trigonal ordered Hf₀.₇₅Ti₀.₂₅P (P3m1, #156)
functional: DFT (LDA)
volume: 17 Å^3/atom

monoclinic sodium lithium yttrium selenide (Na₂LiY₃Se₆) (C2/m, #12)
functional: r2SCAN+rVV10 shifted to the HSE06 gap
long-wavelength index of refraction: 2.38
electronic contribution to the dielectric constant: 5.67
index of refraction n for 589 nm light: 2.53
long-wavelength refractive-index anisotropy: 0.113
birefringence at a wavelength of 589 nm: 0.153
Abbe value: 11

LaPaO4 (R-3m)
functional: DFT-HSE06
theoretical bandgap: 5.0 eV

BaO₂(001) (I4/mmm)/Si(110) (Fd3̄m) interface, coincidence cell 3
functional: r2SCAN+rVV10 with HSE06 band edges
hole barrier from BaO₂ into Si: -0.503 eV
electron barrier from Si into BaO₂: 2.24 eV